Simulation summary

With DFT-r2SCAN, we obtain for Fe14NiIr (Cmmm) a (ρλ)_max (worst transport axis) of 13.1 ×10⁻¹⁶ Ω m² and a transport spin polarization of 54 %.
Calculations on Ti5Zn (Cmmm) with DFT-r2SCAN yield a (ρλ)_max (worst transport axis) of 32.2 ×10⁻¹⁶ Ω m².
Calculations on Pt6AgZn10 (P-31m) with DFT-r2SCAN yield a (ρλ)_max (worst transport axis) of 13.2 ×10⁻¹⁶ Ω m².
With DFT-r2SCAN, we obtain for Cu8Al (I4/mmm) a (ρλ)_max (worst transport axis) of 7.92 ×10⁻¹⁶ Ω m².
With DFT-r2SCAN, we obtain for Ra2YbB6O12 (R-3) a (ρλ)_max (worst transport axis) of 355 ×10⁻¹⁶ Ω m².
Calculations on BaMg4Sn8 (I4/mmm) with DFT-r2SCAN yield a (ρλ)_max (worst transport axis) of 16.4 ×10⁻¹⁶ Ω m².
With DFT-r2SCAN, we obtain for TaNbNi (Fddd) a (ρλ)_max (worst transport axis) of 17.6 ×10⁻¹⁶ Ω m².
With DFT-r2SCAN, we obtain for LaCu2Ga5 (Immm) a (ρλ)_max (worst transport axis) of 22.2 ×10⁻¹⁶ Ω m².